Computed values

crystal  symmetry  system  functional  remark  result
ScTiRh  P4/nmm  Ir substituting for Rh, 1 in 8  HSE06  -  average DOS within approximately ±0.4 eV of the Fermi level 0.499 states/eV per atom
BaTe$_{2}$  P6$_{3}$/mmc, #194  (0001) face  r²SCAN+rVV10  -  γ$_{surf}$ 0.11 J/m^2
La2Ti2O7  P21  interstitial La  r²SCAN with HSE06 band edges  further charges may be stable  no-phonon line energy for hole trapping by the defect in charge state +2 3.80 eV; relaxation energy for hole capture in charge state +2 0.84 eV; mean phonon energy of the q → q + 1 hole-capture transition with q = +2 73 meV; lower bound on the HR factor for hole capture at charge +2 11.6; classical barrier ΔE$_{b}$ for non-radiative hole capture in the +2 charge state 2.60 eV; luminescence band maximum for radiative capture of a hole by the defect with charge +2 2.96 eV
ordered Sr$_{1.5}$Ca$_{0.5}$N  C2/m, #12  -  r²SCAN+rVV10  -  monolayer thickness between outermost atomic centers 3.20 Å; centre-to-centre layer separation in the crystal 6.86 Å; shortest distance between atoms in adjacent layers 4.58 Å
Pb$_{2}$MgNpO$_{8}$  Cmmm, #65  -  r2SCAN  -  closest Np–O contact distance 2.01 Å; closest Mg–O contact distance 2.11 Å; closest Pb–O contact distance 2.13 Å
TaRh$_{2}$Al  P4/mmm, #123  (110) face, thickness t = 10.2 Å  HSE06  -  calculated band gap 0.00 eV
CuGaTeS  I2$_{1}$2$_{1}$2$_{1}$, #24  temperature: 300  r2SCAN  -  c-axis κ$_{lat}$ at 300 K from first-principles Boltzmann transport (r²SCAN) 5.29 W m-1 K-1; r2SCAN isotope effect P = (κ$_{pure}$ − κ$_{nat}$)/κ$_{nat}$ on the lattice thermal conductivity at 300 K 1.12 %
MgNi$_{2}$O$_{3}$  P$\bar{3}$m1, #164  -  r²SCAN+U  without LO-TO splitting  top zone-centre optical mode 592 cm-1
Mg$_{3}$Ti$_{4}$(PO$_{4}$)$_{6}$  P$\bar{1}$, #2  -  r²SCAN+U  -  shear elastic modulus 61.7 GPa; elastic modulus (E) 157 GPa; ν 0.27; crystallographic density D$_{x}$ 3.31 g/cm^3; bulk modulus of elasticity 114 GPa; elastic anisotropy (universal index) 0.48
CsNaHfTe$_{3}$  Cmcm, #63  -  HSE06  -  calculated direct band gap 0.90 eV
WRu$_{2}$Co  R$\bar{3}$m, #166  in the WMo$_{2}$Co lattice  PBEsol+DMFT  -  long-time d-shell moment in the paramagnet (maximum over sites) 1.713 Bohr magnetons; instantaneous d-shell moment (maximum over sites) 1.953 Bohr magnetons
Tl$_{2}$PtI$_{5}$  Fmmm, #69  -  r²SCAN+rVV10  -  R(450 nm) 22 %; R(550 nm) 20 %; R(633 nm) 23 %; R(650 nm) 23 %
PbTaF$_{7}$  P2$_{1}$/m, #11  hole transport  HSE06 with spin–orbit coupling  -  Seebeck coefficient (1e+18 cm⁻³ doping, 900 K) 778 uV/K; Seebeck coefficient (1e+19 cm⁻³ doping, 900 K) 580 uV/K; Seebeck coefficient (1e+20 cm⁻³ doping, 900 K) 381 uV/K; Seebeck coefficient (1e+21 cm⁻³ doping, 900 K) 184 uV/K
Y$_{2}$Co$_{3}$AlGe$_{4}$  P$\bar{4}$m2, #115  -  r2SCAN  -  EFG V$_{zz}$ (Y) 3.18 ×10²¹ V/m²; asymmetry parameter η of the Y EFG tensor 0.24; EFG V$_{zz}$ (Al) -0.23 ×10²¹ V/m²; asymmetry parameter η of the Al EFG tensor 0.00; magnitude of the Al quadrupole coupling constant 0.816 MHz; highest-frequency Al NQR line 0.245 MHz
filled skutterudite BaRu$_{4}$As$_{12}$  -  -  r2SCAN  -  elastic constant C$_{11}$ 248 GPa; elastic constant C$_{12}$ 72.3 GPa; elastic constant C$_{44}$ 78.3 GPa
CoNi$_{2}$B  Cmcm, #63  -  r²SCAN with spin–orbit coupling  -  total spin magnetisation (μ₀M_spin) 0.64 T
Hf$_{2}$Ti$_{4}$In$_{2}$C  Immm, #71  -  r2SCAN  -  magnetic moment 0.00 μB per atom
Al$_{20}$La$_{20}$O$_{60}$ glass  -  Hf$_{La}$ defect  HSE06  this method failed its lab check; a learned potential made the glass  CTL standard deviation across sites, (+1/0), relative to E$_{VBM}$ 0.32 eV; CTL standard deviation across sites, (0/-1), relative to E$_{VBM}$ 0.28 eV; CTL standard deviation across sites, (+1/-1), relative to E$_{VBM}$ 0.14 eV
Li$_{2}$CuNiO$_{4}$  C2/c, #15  -  r²SCAN+U shifted to the HSE06 gap  -  n(0) 2.50; ion-clamped dielectric constant 6.24; n at 589 nm 2.85; zero-frequency electronic birefringence Δn(0) 0.381; birefringence at 589 nm 0.461; energy at which direct absorption first reaches 1 per micrometre 2.41 eV
Pd6InGe  P4/mmm  -  r2SCAN  -  heat of formation -0.41 eV per atom
Pd$_{2}$AgAl  Fm$\bar{3}$m, #225  (111) face  r2SCAN  -  γ$_{surf}$ 1.43 J/m^2
Sc$_{2}$S$_{3}$  Fddd, #70  -  r2SCAN  -  elastic constant C$_{11}$ 104 GPa; elastic constant C$_{12}$ 32.8 GPa; elastic constant C$_{13}$ 41.2 GPa; elastic constant C$_{22}$ 125 GPa; elastic constant C$_{23}$ 24.5 GPa; elastic constant C$_{33}$ 130 GPa
CuAl$_{2}$SiTe$_{6}$  P3, #143  -  r²SCAN+rVV10  -  magnetic moment 0.00 μB per atom
V3SiS6  P63/mcm  -  r2SCAN  With all its spins parallel, the crystal lies 54 meV per spin above this order in r2SCAN, which is far less than in the model. So its spins don't follow the model, and none of these values can be relied on  paramagnetic Curie–Weiss temperature -1710 K